Computed values

[r²SCAN] MoTe2O7 (P21/c): hole eff. mass (16° from [10−1]) = 3.9 m_0, b-axis hole mass m_h,b = 4.9 m_0, m* of holes at 30° from the normal to (100) = 14 m_0
[r2SCAN+rVV10] CuIn3As2Se2 (P-4m2): ε_2^inter(3 eV) = 7.6, ε_2^inter(5 eV) = 13
[HSE] InGaCrF6 (C2): calculated bandgap energy = 3.70 eV
[HSE] LuAlO3 (R-3c): calculated min. direct gap = 6.97 eV, calculated band gap with SOC = 6.94 eV
[r²SCAN] Na3PTe4 (Pmn21): average volume per atom = 33.3 Å^3/atom
[r2SCAN+rVV10] Ag2ScCl7 (C2/m): average volume per atom = 24.5 Å^3/atom
[HSE] stannite Cu2ZnGeSe4 (I-42m), Si substituting for Se, 1 in 16: energy of substitution = 3.00 eV
[r2SCAN with HSE06 band edges] Ca4Ta2O9 (P21/c), Ta on Ca's site, site 2d at 0.5 0 0.5, in the growth that favours it most (remark: further charges may be stable): E_form at the VBM (q = +3) = -12.46 eV, E_form at the VBM (q = +2) = -7.77 eV, E_form at the VBM (q = +1) = -2.91 eV, E_form at the VBM (q = 0) = 2.06 eV, E_form at the VBM (q = -2) = 13.36 eV
[r2SCAN + SOC] HfFeAl (P-62m): net spin magnetization = 0.07 T
[r2SCAN+rVV10] C17H16N2O5 (Cc): average QTAIM charge of C = 0.19 e, average QTAIM charge of H = 0.08 e, average QTAIM charge of O = -0.83 e, average QTAIM charge of N = -0.14 e
[PET-OMat-S (machine-learned potential)] L12 Ni3Co, biaxially strained by +2.4% in the (001) plane: lowest q = 0 optical phonon frequency ν_opt (minus sign if imaginary) = 171.9 cm^-1
[PET-OMat-S+D3(BJ) (machine-learned potential)] InAl6P7 (R3m): bulk modulus B = 84 GPa
[r²SCAN] U3Si2C2 (I4/mmm), (110) face, U3Si2C2 termination above U3Si2C2: azimuthally averaged tensile surface stress = 1.4 N/m
[r²SCAN] CdSc2S4 (Fd-3m): electron Fröhlich parameter α_e = 0.874, electron-polaron binding energy E_b = 37 meV, polaronic electron mass = 0.36 m_0, Fröhlich α (holes) = 1.45, hole polaron binding energy = 63 meV, polaron-renormalised hole mass = 1.2 m_0
[r²SCAN] Sc2Zr (C2/m): C44 = 41.3 GPa, C55 = 44.3 GPa, C66 = 39.7 GPa, C15 = 0.4 GPa, C25 = 2.2 GPa, C35 = 2.2 GPa
[r²SCAN] NaIO2F2 (Cmcm): shortest I–O distance = 1.78 Å, shortest I–F distance = 2.04 Å, shortest Na–O distance = 2.31 Å
[HSE06 + SOC] ZnAlAsSe (R3m), electrons as charge carriers: peak thermoelectric power factor per relaxation time at room temperature for a thermopower magnitude of 100 μV/K or more = 1.5 ×10¹⁰ W/(m K² s), peak thermoelectric power factor per relaxation time at 600 K for a thermopower magnitude of 100 μV/K or more = 19 ×10¹⁰ W/(m K² s)
[r²SCAN] Ni2RhS4 (Imma): ρ = 5.32 g/cm³, formation energy with respect to competing phases = -2 meV atom⁻¹, crystal binding energy relative to isolated atoms = 4.33 eV/atom, DOS at the Fermi level = 0.51 per eV per atom
[r²SCAN] cubic SnP2O7 (Pa-3): tin 5s occupation number per atom = 0.5, band center ε_5s − E_VBM of occupied Sn states = -8.92 eV, tin 5p occupation number per atom = 0.9, band center ε_5p − E_VBM of occupied Sn states = -6.03 eV, phosphorus 3p occupation number per atom = 1.1, band center ε_3p − E_VBM of occupied P states = -5.44 eV
[r²SCAN] Sr2Sn3Ge (Pmm2): reflectance at a wavelength of 450 nm = 48 %, reflectance at a wavelength of 550 nm = 46 %, reflectance at a wavelength of 633 nm = 40 %, reflectance at a wavelength of 650 nm = 40 %
[r2SCAN+rVV10] C12H24CuN10O8 (P-1): bulk modulus B = 25 GPa
[r2SCAN+rVV10] RbRu(NH3)6(ClO4)2Cl2 (R-3): nitrogen 2p occupation number per atom = 4.3, band center ε_2p − E_VBM of occupied N states = -6.41 eV, hydrogen 1s occupation number per atom = 0.4, band center ε_1s − E_VBM of occupied H states = -7.49 eV, chlorine 3p occupation number per atom = 3.5, band center ε_3p − E_VBM of occupied Cl states = -2.88 eV
[r²SCAN] CaMgCu10 (Pmmm): volume-normalised absorption cross-section of a small spherical particle in water over 400–700 nm = 24 μm²/μm³, volume-normalised absorption cross-section of a small spherical particle in water over 700–1350 nm = 2.9 μm²/μm³
[r2SCAN with HSE06 band edges] zircon-type ScPO4, point defect Mn_Sc: FWHM at room temperature of the luminescence from electron capture by a centre of charge 0 = 0.78 eV